Simulation summary

1. monoclinic magnesium hafnium nitride MgHf₅N₆ (space group C2/m): r2SCAN meta-GGA total spin moment per formula unit 0.00 μB
2. monoclinic mercury palladium vanadium sulfide HgPdV₂S₄ (space group C2/m): r2SCAN meta-GGA total spin moment per formula unit 0.00 μB
3. orthorhombic rubidium magnesium telluride Rb₂Mg₃Te₄ (space group Ibam): r²SCAN+rVV10 total spin moment per formula unit 0.00 μB
4. orthorhombic silver aluminum telluride AgAlTe₂ (space group Ibam): r²SCAN+rVV10 total spin moment per formula unit 0.00 μB
5. monoclinic Lu-Mn-Sn compound LuMnSn₂ (space group P2₁/m): r2SCAN meta-GGA total spin moment per formula unit 0.00 μB
6. hexagonal chromium niobium sulfide CrNb₃S₆ (space group P6₃22): DFT (PBE) total spin moment per formula unit 3.01 μB
7. orthorhombic scandium aluminum nitride ScAl₃N₄ (space group Amm2): HSE06 hybrid DFT total spin moment per formula unit 0.00 μB
8. rhombohedral lutetium zirconium sulfide LuZrS₂ (space group R3̄m): r2SCAN meta-GGA total spin moment per formula unit 0.00 μB
9. tetragonal Ga₂GeO₇Sr₂ (space group P4̄2₁m): r²SCAN+rVV10 total spin moment per formula unit 0.00 μB
10. GeV2Br6 (space group C2/m): r²SCAN+U+rVV10 total spin moment per formula unit 0.00 μB
11. tetragonal Y-Mn-Ga compound YMn₂Ga₄ (space group I4/mmm): r2SCAN meta-GGA total spin moment per formula unit 0.00 μB
12. orthorhombic titanium vanadium oxide TiVO₄ (space group Imm2): HSE06+D3(BJ)-ATM total spin moment per formula unit 1.00 μB